{"compound": "CuCs₂I₃", "space_group": "C2/c, No. 15", "method": "r2SCAN+rVV10", "zz component of the Cs electric-field-gradient tensor in its principal axis system [×10²¹ V/m²]": 4.41, "η_Q(Cs)": 0.27, "magnitude of the Cs quadrupole coupling constant [MHz]": 0.366, "highest Cs NQR frequency [MHz]": 0.078, "zz component of the Cu electric-field-gradient tensor in its principal axis system [×10²¹ V/m²]": 9.00, "η_Q(Cu)": 0.07}
{"compound": "In₃Ca₅", "space_group": "P6̄2m, No. 189", "method": "r2SCAN", "zz component of the In electric-field-gradient tensor in its principal axis system [×10²¹ V/m²]": -12.5, "η_Q(In)": 0.97, "magnitude of the In quadrupole coupling constant [MHz]": 233, "highest In NQR frequency [MHz]": 35.6}
{"compound": "MnRu3Al4", "space_group": "I4/mmm", "method": "r2SCAN", "zz component of the Mn electric-field-gradient tensor in its principal axis system [×10²¹ V/m²]": -1.96, "η_Q(Mn)": 0.25, "magnitude of the Mn quadrupole coupling constant [MHz]": 15.6, "highest Mn NQR frequency [MHz]": 4.62, "zz component of the Al electric-field-gradient tensor in its principal axis system [×10²¹ V/m²]": 0.19, "η_Q(Al)": 0.35}
{"compound": "SnZn₂AgSr", "space_group": "Imm2, No. 44", "method": "r2SCAN", "zz component of the Sr electric-field-gradient tensor in its principal axis system [×10²¹ V/m²]": 1.71, "η_Q(Sr)": 0.18, "magnitude of the Sr quadrupole coupling constant [MHz]": 12.6, "highest Sr NQR frequency [MHz]": 2.10, "zz component of the Ag electric-field-gradient tensor in its principal axis system [×10²¹ V/m²]": -2.96, "η_Q(Ag)": 0.53}
{"compound": "MoN₂F₅", "space_group": "Immm, No. 71", "method": "r2SCAN+U+rVV10", "zz component of the Mo electric-field-gradient tensor in its principal axis system [×10²¹ V/m²]": -20.7, "η_Q(Mo)": 0.73, "magnitude of the Mo quadrupole coupling constant [MHz]": 11.0, "highest Mo NQR frequency [MHz]": 3.05, "zz component of the N electric-field-gradient tensor in its principal axis system [×10²¹ V/m²]": -11.4, "η_Q(N)": 0.01}
{"compound": "C3H14N2O11S2U", "space_group": "P-1", "method": "r2SCAN+rVV10", "zz component of the U electric-field-gradient tensor in its principal axis system [×10²¹ V/m²]": 104, "η_Q(U)": 0.04}
{"compound": "Bi₃Pd₁₂La", "space_group": "P4/mmm, No. 123", "method": "r2SCAN", "zz component of the La electric-field-gradient tensor in its principal axis system [×10²¹ V/m²]": 1.48, "η_Q(La)": 0.00, "magnitude of the La quadrupole coupling constant [MHz]": 7.37, "highest La NQR frequency [MHz]": 1.58}
{"compound": "TaMn₂Ge", "space_group": "I4/mmm, No. 139", "method": "r2SCAN", "zz component of the Mn electric-field-gradient tensor in its principal axis system [×10²¹ V/m²]": -1.36, "η_Q(Mn)": 0.00, "magnitude of the Mn quadrupole coupling constant [MHz]": 10.9, "highest Mn NQR frequency [MHz]": 3.27, "zz component of the Ta electric-field-gradient tensor in its principal axis system [×10²¹ V/m²]": -16.1, "η_Q(Ta)": 0.00}
{"compound": "AlMoGe", "space_group": "P3₂12, No. 153", "method": "r2SCAN", "zz component of the Mo electric-field-gradient tensor in its principal axis system [×10²¹ V/m²]": -5.18, "η_Q(Mo)": 0.09, "magnitude of the Mo quadrupole coupling constant [MHz]": 2.75, "highest Mo NQR frequency [MHz]": 0.825, "zz component of the Al electric-field-gradient tensor in its principal axis system [×10²¹ V/m²]": -2.35, "η_Q(Al)": 0.25}
{"compound": "NbNa₂FrSe₄", "space_group": "I4̄2m, No. 121", "method": "r2SCAN+rVV10", "zz component of the Fr electric-field-gradient tensor in its principal axis system [×10²¹ V/m²]": -5.30, "η_Q(Fr)": 0.00, "zz component of the Na electric-field-gradient tensor in its principal axis system [×10²¹ V/m²]": 1.18, "η_Q(Na)": 0.00, "magnitude of the Na quadrupole coupling constant [MHz]": 2.96, "highest Na NQR frequency [MHz]": 1.48}
{"compound": "RhLa₂", "space_group": "Pnma, No. 62", "method": "r2SCAN", "zz component of the Rh electric-field-gradient tensor in its principal axis system [×10²¹ V/m²]": 20.5, "η_Q(Rh)": 0.53}
{"compound": "V3SBr6Cl", "space_group": "Cm", "method": "r2SCAN+U+rVV10", "zz component of the S electric-field-gradient tensor in its principal axis system [×10²¹ V/m²]": -1.18, "η_Q(S)": 0.98, "magnitude of the S quadrupole coupling constant [MHz]": 1.97, "highest S NQR frequency [MHz]": 1.13, "zz component of the Cl electric-field-gradient tensor in its principal axis system [×10²¹ V/m²]": -2.98, "η_Q(Cl)": 0.24}
{"compound": "Sn₂InYCl₈", "space_group": "P1̄, No. 2", "method": "r2SCAN+rVV10", "zz component of the Sn electric-field-gradient tensor in its principal axis system [×10²¹ V/m²]": -14.1, "η_Q(Sn)": 0.19}
{"compound": "NbLi₂O₃", "space_group": "Immm, No. 71", "method": "r2SCAN", "zz component of the Li electric-field-gradient tensor in its principal axis system [×10²¹ V/m²]": -0.10, "η_Q(Li)": 0.01, "magnitude of the Li quadrupole coupling constant [MHz]": 0.097, "highest Li NQR frequency [MHz]": 0.048, "zz component of the Nb electric-field-gradient tensor in its principal axis system [×10²¹ V/m²]": -2.87, "η_Q(Nb)": 0.70}
{"compound": "Ti6PdGaN2", "space_group": "Fm-3m", "method": "r2SCAN", "zz component of the N electric-field-gradient tensor in its principal axis system [×10²¹ V/m²]": 0.00}
{"compound": "SnAl₂Sr₃Si", "space_group": "Imm2, No. 44", "method": "r2SCAN", "zz component of the Sn electric-field-gradient tensor in its principal axis system [×10²¹ V/m²]": -3.40, "η_Q(Sn)": 0.41, "zz component of the Si electric-field-gradient tensor in its principal axis system [×10²¹ V/m²]": 0.92, "η_Q(Si)": 0.56}